Simulation summary

fcc Ag(111)/rhombohedral IrF₃(0001) interface by r2SCAN+rVV10 => minimum distance across the interface d_min 2.35 Å, interfacial dipole shift -2.04 eV
tetragonal LiOH(001)/orthorhombic SrBi₂Ta₂O₉(100) interface by r2SCAN+rVV10 => minimum distance across the interface d_min 1.65 Å, interfacial dipole shift -2.94 eV
Im-3m K(100) on Pm-3m KMgF3(100) by r2SCAN+rVV10 => minimum distance across the interface d_min 2.77 Å, interfacial dipole shift 0.850 eV
perovskite Ti₃AlC(100)/cubic PbS(100) interface by r2SCAN+rVV10 => minimum distance across the interface d_min 2.38 Å
cubic RuAl(111)/tetragonal SrCu₂O₂(100) interface by r2SCAN+rVV10 => minimum distance across the interface d_min 2.02 Å, interfacial dipole shift 1.47 eV
P63/mmc Zn(0001) on Pnma YCuS2(001) by r2SCAN+rVV10 => minimum distance across the interface d_min 2.44 Å, interfacial dipole shift 0.09 eV
fcc Al(111)/hexagonal CuI(112̄0) interface by r2SCAN+rVV10 => minimum distance across the interface d_min 2.46 Å, interfacial dipole shift -0.285 eV
brownmillerite Ba₂In₂O₅(100)/cubic GaSb(100) interface by r2SCAN+rVV10 => minimum distance across the interface d_min 1.81 Å
δ-NbN(100)/cubic YN(100) interface by r2SCAN+rVV10 => minimum distance across the interface d_min 2.38 Å, interfacial dipole shift 0.61 eV
orthorhombic VB(001)/tetragonal ZnCN₂(110) interface by r2SCAN+rVV10 => minimum distance across the interface d_min 1.54 Å, interfacial dipole shift -0.98 eV
P213 CoSi(110) on R3c LiTaO3(11-20) by r2SCAN+rVV10 => minimum distance across the interface d_min 1.67 Å, interfacial dipole shift 1.13 eV
monoclinic La₂Si₂O₇(001)/orthorhombic GeSe(100) interface by r2SCAN+rVV10 => minimum distance across the interface d_min 1.89 Å
tetragonal InGaAs₂(001) [zincblende (100)]/monoclinic BiS₂(101̄) interface by r2SCAN+rVV10 => minimum distance across the interface d_min 2.33 Å
rock-salt NdSb(100)/cubic InAs(110) interface by r2SCAN+rVV10 => minimum distance across the interface d_min 2.84 Å, interfacial dipole shift -0.33 eV
CaCu5-type ThIr₅(101̄0)/trigonal SrMg₂As₂(0001) interface, fit 2 by r2SCAN+rVV10 => minimum distance across the interface d_min 2.42 Å, interfacial dipole shift 2.42 eV
tetragonal AlInP₂(001) [zincblende (100)]/zinc-blende BeTe(100) interface, fit 2 by r2SCAN+rVV10 => closest atomic contact across the interface 2.18 Å
orthorhombic Pd₇Se₄(100)/rhombohedral BaSnF₆(101̄0) interface by r2SCAN+rVV10 => minimum distance across the interface d_min 2.37 Å
Pnma NiSi(011) on P21/c Ba3P14(10-1), fit 3 by r2SCAN+rVV10 => minimum distance across the interface d_min 2.19 Å, interfacial dipole shift 1.13 eV
orthorhombic NiGe(101)/rhombohedral RbLuS₂(0001) interface by r2SCAN+rVV10 => minimum distance across the interface d_min 3.49 Å, interfacial dipole shift 3.37 eV
tetragonal Sr₂Nb₅O₉(001)/cubic SrO(100) interface by r2SCAN+rVV10 => minimum distance across the interface d_min 2.36 Å, interfacial dipole shift 1.41 eV
cubic CoGa(110)/monoclinic AlGa₃N₄(010) [wurtzite (11-20)] interface by r2SCAN+rVV10 => minimum distance across the interface d_min 2.02 Å, interfacial dipole shift 0.44 eV
monoclinic Ta₂Te₃(201̄)/monoclinic AlGa₃N₄(010) [wurtzite (11-20)] interface by r2SCAN+rVV10 => minimum distance across the interface d_min 2.85 Å, interfacial dipole shift -0.27 eV
Im-3m Nb(110) on I41md NbAs(001) by r2SCAN+rVV10 => minimum distance across the interface d_min 2.54 Å
fcc Pt(111)/hexagonal Si₃N₄(0001) interface by r2SCAN+rVV10 => minimum distance across the interface d_min 2.07 Å, interfacial dipole shift 0.0636 eV
Pnma PdGe(111) on Fm-3m CaF2(111) by r2SCAN+rVV10 => minimum distance across the interface d_min 2.29 Å, interfacial dipole shift 0.599 eV
tetragonal Sn(110)/cubic FeSi(110) interface by r2SCAN+rVV10 => minimum distance across the interface d_min 2.55 Å, interfacial dipole shift -0.684 eV
β-WP₂(021)/trigonal Ge₂As₂Te₅(0001) interface by r2SCAN+rVV10 => minimum distance across the interface d_min 2.63 Å, interfacial dipole shift 0.56 eV
P42/mnm RuO2(100) on Pnma CaTiO3(100), fit 2 by r2SCAN+rVV10 => minimum distance across the interface d_min 1.90 Å, interfacial dipole shift 0.939 eV
hexagonal Nb₂AlC(0001)/orthorhombic AlGaN₂(100) [wurtzite (11-20)] interface by r2SCAN+rVV10 => minimum distance across the interface d_min 2.17 Å, interfacial dipole shift 0.65 eV
hexagonal AuSn(0001)/cubic InAs(111)A interface by r2SCAN+rVV10 => minimum distance across the interface d_min 2.55 Å
δ-Ni₂Si(001)/tetragonal TeO₂(100) interface by r2SCAN+rVV10 => minimum distance across the interface d_min 1.59 Å, interfacial dipole shift 0.43 eV
Pm-3n V3Sn(110) on Pm-3m BaSnO3(110) by r2SCAN+rVV10 => minimum distance across the interface d_min 1.87 Å, interfacial dipole shift -0.0788 eV